Computed values

HSE12s run on Zn4PbSSe4 [R3m] finished: average electron effective mass = 0.90 m₀
r2SCAN+rVV10 run on KLi2(OH)3 [P21/m] finished: average electron effective mass = 0.55 m₀